DFT results

orthorhombic Ta3ZrSi4 in #47 / r2SCAN meta-GGA / conventional cell volume 129.9 Å³ / number of atoms in the cell 8
hexagonal InAu3 in #194 / r2SCAN+rVV10 / conventional cell volume (Z = 2) 144.3 Å³
Li3Zn2Bi2 in C2/m / DFT (PBEsol) / conventional cell volume (Z = 2) 276.1 Å³ / volume per atom 19.72 Å³
tetragonal NbMoO4 in #113 / DFT (PBEsol) / conventional cell volume (12 atoms) 135.2 Å³ / volume per atom 11.27 Å³
Ru3Cu3Al2 in R-3m / SevenNet-l3i5 (machine-learned potential) / conventional cell volume (hexagonal axes, 24 atoms) 325.9 Å³
cubic AlCuLi2 in #216 / r2SCAN meta-GGA / conventional cell volume 217.4 Å³ / number of atoms in the cell 16 / volume per atom 13.59 Å³
BaCO3 in Imm2 / DFT (PBEsol) / conventional cell volume 157.0 Å³ / number of atoms in the cell 10
monoclinic TiKTe2 in #13 / r2SCAN meta-GGA / conventional cell volume 485.8 Å³ / number of atoms in the cell 16